First-principles data

formula & space group & method & remark & result \\
\hline
AgAu7Zn2 & I4/mmm & DFT-r2SCAN & - & volume of the unit cell 362.0 Å³; number of formula units Z 2; volume per atom 18.10 Å³ \\
Ag$_3$RbTe$_2$ & C2/m & DFT-PBEsol & - & volume of the unit cell (12 atoms) 412.1 Å³; volume per atom 34.34 Å³ \\
Nb3VAu3 & P-6m2 & DFT-PBEsol & not the ground state & volume of the unit cell (7 atoms) 119.8 Å³; volume per atom 17.11 Å³ \\
CaLaSn2O6 & R32 & MACE-MPA-0 (machine-learned potential) & - & volume of the unit cell (hexagonal axes, Z = 3) 417.6 Å³ \\